Ge2P2S6 in No. 148 by r2SCAN+rVV10 → volume of the unit cell (hexagonal axes, Z = 3) 663.6 Å³
In5AlP3Sb3 in Amm2 by r²SCAN → volume of the unit cell (24 atoms) 582.5 Å³, volume per atom 24.27 Å³
Ge3IrLa in No. 107 by PET-OMAD-S (machine-learned potential) → volume of the conventional unit cell 194.7 Å³, number of formula units Z 2, volume per atom 19.47 Å³
Hf3S4Se2 in No. 157 by vdW-DF3-opt1 → conventional cell volume 204.1 Å³, number of formula units Z 1
BiNa3 in No. 165 by HSE → unit cell volume 739.5 Å³, number of formula units Z 6
inverse spinel CoFe2O4 in No. 74 by r2SCAN+U → unit cell volume (Z = 4) 296.2 Å³
Al3B5N8 in Pmm2 by DFT-LDA → volume of the unit cell 153.5 Å³, number of atoms in the cell 16
MnP-type NiSi in No. 62 by HSE12s (remark: doubtful: it relaxed to a cell whose proportions differ from the given one's by over 8%) → unit cell volume 93.64 Å³, number of formula units Z 4, volume per atom 11.70 Å³
AgHSSr in No. 129 by GGA-PBEsol → cell volume 141.8 Å³, number of atoms in the cell 8, volume per atom 17.73 Å³
AlGaIn2N4 in No. 111 by r2SCAN+D3(BJ) → unit cell volume 103.8 Å³, number of formula units Z 1
Ag2AlY3 in No. 123 by r²SCAN → volume of the conventional unit cell (6 atoms) 142.4 Å³, volume per atom 23.73 Å³
FeB-type SiTi by SevenNet-0 (machine-learned potential) → unit cell volume 119.6 Å³, number of atoms in the cell 8
B2RhTi2 in No. 65 by r²SCAN → unit-cell volume 110.0 Å³, number of atoms in the cell 10
K2NpTe4Y in No. 10 by r2SCAN+rVV10 → unit cell volume (Z = 1) 287.3 Å³
Cu3MgO12Si4 in No. 4 by r2SCAN+U → unit cell volume 429.6 Å³, number of atoms in the cell 40
As5Ga6Sb in No. 156 by GGA-PBEsol → volume of the conventional unit cell (Z = 1) 284.3 Å³